DFT results

compound; symmetry; theory; remark; result
BaCa6O(PO4)4; R-3m, No. 166; r²SCAN; -; "strongest IR peak position 1032 cm^-1; absolute infrared intensity of the most intense band 4416 km/mol; total IR intensity 18110 km/mol; largest ωLO among the polar modes 1137 cm^-1"
SrMgS2O8; R-3, No. 148; GGA-PBEsol; -; "Voigt–Reuss–Hill shear modulus 37.66 GPa; modulus of elasticity (Hill average) 93.46 GPa; elastic stiffness constant C11 125.2 GPa; elastic stiffness constant C12 39.61 GPa; elastic stiffness constant C13 37.15 GPa"
CaMoF6; R-3, No. 148; r²SCAN+U; the magnetic order is undecided; net magnetic moment μ 0.25 μ_B/atom
SiP; C2/m, No. 12; r²SCAN+rVV10; -; "Si 3p orbital occupancy per atom 2.5; P 3p orbital occupancy per atom 3.6; barycentre of the filled part of the P 3p band referenced to the valence band edge Ev -3.55 eV"